MgCo6GaC2 (space group Fm-3m) was studied in DFT (r2SCAN), where its energy above hull (E_hull) equals 100 meV/atom, its cohesive energy equals 4.78 eV/atom, its DOS(EF) equals 0.34 per eV per atom, its Sommerfeld constant without mass enhancement equals 7.9 mJ/(mol K²) and its crystallographic density Dx equals 7.44 g/cm3. Within DFT (r2SCAN), W7Ta (space group Im-3m, #229) is found to have an energy above hull (E_hull) of 2 meV/atom, a cohesive energy of 8.02 eV/atom, a DOS(EF) of 0.36 per eV per atom, a Sommerfeld constant without mass enhancement of 6.80 mJ/(mol K²), a crystallographic density Dx of 18.94 g/cm3 and an energy of formation including the spin-orbit interaction of -0.057 eV/atom. Within DFT (r2SCAN), Zn4CuY (space group Pmma, #51) is found to have an energy above hull (E_hull) of 65 meV/atom, a cohesive energy of 2.60 eV/atom, a DOS(EF) of 0.40 per eV per atom, a Sommerfeld constant without mass enhancement of 5.64 mJ/(mol K²) and a crystallographic density Dx of 6.96 g/cm3. Within DFT (r2SCAN), Sc2V2C3 (space group C2/m) is found to have an energy above hull (E_hull) of 0.0 meV/atom, a cohesive energy of 6.41 eV/atom, a DOS(EF) of 0.52 per eV per atom, a Sommerfeld constant without mass enhancement of 8.61 mJ/(mol K²) and a crystallographic density Dx of 4.40 g/cm3. Within DFT (r2SCAN), Ga3Cr4Zr2C3 (space group C2/c, #15) is found to have an energy above hull (E_hull) of 0.0 meV/atom, a cohesive energy of 5.17 eV/atom, a DOS(EF) of 0.36 per eV per atom, a Sommerfeld constant without mass enhancement of 10.2 mJ/(mol K²) and a crystallographic density Dx of 6.94 g/cm3. Within DFT (r2SCAN), Mo3V2Ti2 (space group C2/m, #12) is found to have an energy above hull (E_hull) of 45 meV/atom, a cohesive energy of 5.16 eV/atom, a DOS(EF) of 0.91 per eV per atom, a Sommerfeld constant without mass enhancement of 15.05 mJ/(mol K²) and a crystallographic density Dx of 7.51 g/cm3. Within r2SCAN+rVV10, Bi4Rh3Ba2 (space group Fmmm, #69) is found to have an energy above hull (E_hull) of 83 meV/atom, a cohesive energy of 4.09 eV/atom, a DOS(EF) of 0.49 per eV per atom, a Sommerfeld constant without mass enhancement of 10.35 mJ/(mol K²), a crystallographic density Dx of 9.72 g/cm3 and an energy of formation including the spin-orbit interaction of -0.504 eV/atom. Within DFT (r2SCAN), CaPdAuGe2 (space group I-4m2) is found to have an energy above hull (E_hull) of 52 meV/atom, a cohesive energy of 4.06 eV/atom, a DOS(EF) of 0.41 per eV per atom, a Sommerfeld constant without mass enhancement of 4.85 mJ/(mol K²), a crystallographic density Dx of 8.30 g/cm3 and an energy of formation including the spin-orbit interaction of -0.596 eV/atom. Within r2SCAN+rVV10, SnGaTlSe3 (space group Cmcm, #63) is found to have an energy above hull (E_hull) of 76 meV/atom, a cohesive energy of 3.36 eV/atom, a DOS(EF) of 0.008 per eV per atom, a Sommerfeld constant without mass enhancement of 0.114 mJ/(mol K²), a crystallographic density Dx of 6.25 g/cm3 and an energy of formation including the spin-orbit interaction of -0.505 eV/atom. Within DFT (r2SCAN), HfTaIr (space group Pmmn) is found to have an energy above hull (E_hull) of 95 meV/atom, a cohesive energy of 7.80 eV/atom, a DOS(EF) of 0.68 per eV per atom, a Sommerfeld constant without mass enhancement of 4.80 mJ/(mol K²), a crystallographic density Dx of 16.83 g/cm3 and an energy of formation including the spin-orbit interaction of -0.658 eV/atom. NiCa3Sb3 (space group C2/m, #12) was studied in r2SCAN+rVV10, where its energy above hull (E_hull) equals 83 meV/atom, its cohesive energy equals 3.73 eV/atom, its DOS(EF) equals 0.38 per eV per atom, its Sommerfeld constant without mass enhancement equals 6.30 mJ/(mol K²), its crystallographic density Dx equals 5.01 g/cm3 and its energy of formation including the spin-orbit interaction equals -0.883 eV/atom. Within DFT (r2SCAN), HfZrTiNi3PdAs4 (space group Pm) is found to have an energy above hull (E_hull) of 31 meV/atom, a cohesive energy of 5.01 eV/atom, a DOS(EF) of 0.12 per eV per atom, a Sommerfeld constant without mass enhancement of 3.2 mJ/(mol K²), a crystallographic density Dx of 8.50 g/cm3 and an energy of formation including the spin-orbit interaction of -0.803 eV/atom.